## Pd₅PbP (space group P4/mmm)
r2SCAN results
net moment: 0.00 μB/formula unit

## FeGaPb (space group F-43m)
rSCAN results
remark: not the ground state
net moment: 2.40 μB/formula unit

## KScP2O7 (space group P312)
r2SCAN results
net moment: 0.00 μB/formula unit

## HfCoGe (space group Pnma)
r2SCAN results
net moment: 0.92 μB/formula unit

## Cs₂Ca₂BiSb (space group P4/nmm)
r²SCAN+rVV10 results
net moment: 0.00 μB/formula unit

## NaBrF4 (space group I4/mcm)
r²SCAN+rVV10 results
net moment: 0.00 μB/formula unit

## KNi2P4 (space group I4/mmm)
r2SCAN results
net moment: 0.00 μB/formula unit

## Ni2MnIn (space group Fm-3m)
PBE results
net moment: 4.26 μB/formula unit

## Ba₃Lu₂OsO₉ (space group P3̄m1)
r2SCAN results
net moment: 2.00 μB/formula unit

## aluminum orthotantalate (space group F4̄3m)
r2SCAN results
net moment: 0.00 μB/formula unit

## NaCeP₂Se₆ (space group P2₁/c)
HSE06+D3 results
net moment: 1.0 μB/formula unit

## germanium ditelluride (space group I4̄2d)
r2SCAN results
net moment: 0.00 μB/formula unit